First-principles data

## Zn6Mn5Ge2SiN14 (space group P1)
r2SCAN meta-GGA results
volume of the unit cell: 312.8 Å³
number of formula units Z: 1

## Sc5Cu2 (space group I4/mmm)
r2SCAN meta-GGA results
volume of the unit cell (Z = 2): 288.4 Å³